Calculated properties

formula, space group, method, result
Cd2SnSiP4, I-4, DFT-HSE06, unit cell volume (16 atoms) 372.4 Å³; volume per atom 23.28 Å³
TlSb5S8, Pc, r²SCAN+rVV10, conventional cell volume 1438 Å³; number of atoms in the cell 56; volume per atom 25.68 Å³
GeSb2Te, R3m, r²SCAN+rVV10, "conventional cell volume (hexagonal axes, 12 atoms) 357.4 Å³"
orthorhombic Rb3PrO3, #74, DFT-r2SCAN, cell volume (28 atoms) 664.2 Å³